Simulation summary

Calculations on La₂ZnAl₃ (space group Fmmm) with r2SCAN yield a colour CIELAB (L*) of 78, a colour CIELAB (a*) of 2, a colour CIELAB (b*) of 2 and a colour CIELAB (C*) of 2.
With r2SCAN, we obtain for an Y₁₀Sn₃Sb₃(0001) slab (space group P-62m) (terminated by Y₃Sb₃ over 2 Y and, on the other side, terminated by 2 Y over Y₃Sn₃) a mean surface energy of 0.97 J/m² and a mean tensile surface stress averaged over directions of 0.6 N/m.
With r2SCAN with HSE06 band edges, we obtain for interstitial Ru (Ruᵢ) in NaYRuH₆ (space group F-43m) (remark: further charges may be stable) a transition level above valence band (+2/+1) of 2.50 eV, a transition level below conduction band (+2/+1) of 1.44 eV, a transition level above valence band (+1/0) of 2.87 eV, a transition level below conduction band (+1/0) of 1.08 eV, a transition level above valence band (0/-1) of 3.80 eV and a transition level below conduction band (0/-1) of 0.15 eV.
Calculations on a neutral Ba vacancy defect (v_Ba) in Ba₂Mg₃AgGe₄ (space group P-4m2) (barium-rich environment) with r2SCAN yield a unrelaxed formation energy of 4.12 eV and a change of net moment of 0.0 μB.
Calculations on P vacancy in K2AuP (space group Cmcm) (in the growth that favours it most) with r2SCAN+rVV10 with HSE06 band edges yield a formation energy with Fermi level at valence band top (charge +1) of -0.01 eV and a formation energy with Fermi level at valence band top (charge 0) of 1.45 eV.
With HSE06, we obtain for MgLaScCd (space group Imm2) a density of states within about 0.4 eV of the Fermi level of 0.799 states/eV per atom.
With r2SCAN, we obtain for SrTiN₂ (space group P4/nmm) (600 K) a lattice thermal conductivity (a) of 5.7 W/(m K), a lattice thermal conductivity (b) of 5.7 W/(m K) and a lattice thermal conductivity (c) of 4.8 W/(m K).
Calculations on Li replacing Mg (Li_Mg) in majindeite (Mg₂Mo₃O₈) (2b site (1/3, 2/3, 0), under the growth conditions most favorable for the defect) with r2SCAN with HSE06 band edges (remark: further charges may be stable) yield a formation energy with Fermi level at valence band top (charge 0) of 0.91 eV and a formation energy with Fermi level at valence band top (charge -1) of 1.97 eV.
With r2SCAN+rVV10 with HSE06 band edges, we obtain for Co replacing Zn (Co_Zn) in CuZn₂AlTe₄ (space group I-42m) a zero phonon line (hole capture at charge -1) of 1.29 eV, a relaxation energy (hole capture at charge -1) of 0.13 eV, a mean phonon energy (hole capture at charge -1) of 21 meV, a lower bound on the Huang Rhys factor (hole capture at charge -1) of 6.1, a classical barrier to nonradiative capture (hole capture at charge -1) of 2.57 eV and an emission peak if radiative (hole capture at charge -1) of 1.16 eV.
Calculations on EuY₃ (space group Imm2) with r2SCAN yield a states at the Fermi level of 0.66 per eV per atom.
With HSE06, we obtain for Sc₄Zr₃O₁₂ (space group R3) a formation energy of -3.6 eV per atom.
With r2SCAN+rVV10 with HSE06 band edges, we obtain for HfSi(210) on a CdCN₂(01-12) substrate (remark: this method failed a lab check: a barrier's change between two metals on one substrate) an electron barrier of 1.74 eV and a hole barrier of 1.85 eV.